Simulation summary

CaTe (space group #216)
functional: HSEsol
unit cell volume: 347.2 Å³
number of formula units Z: 4
volume per atom: 43.40 Å³

InPdPtSc (space group #216)
functional: r2SCAN+SOC
unit-cell volume (Z = 4): 278.6 Å³

Rb2CuCl4 (space group Cmce)
functional: PBE
cell volume V (Z = 4): 846.4 Å³

ZnCdIn4O8 (space group F-43m)
functional: r²SCAN
cell volume V: 751.5 Å³
number of formula units Z: 4

Nb2Pd3Zn6Zr (space group #44)
functional: r2SCAN+rVV10
volume of the unit cell: 365.7 Å³
number of atoms in the cell: 24

BeHg3S4 (space group R3m)
functional: PET-OMAD-S (machine-learned potential)
volume of the unit cell (hexagonal axes): 534.1 Å³
number of atoms in the cell: 24
volume per atom: 22.25 Å³

In3PSb2 (space group I4/mmm)
functional: PET-MAD-S 1.6 (machine-learned potential)
volume of the conventional unit cell: 308.6 Å³
number of formula units Z: 2

Ag2Zn (space group #69)
functional: PBEsol
unit cell volume: 188.0 Å³
number of formula units Z: 4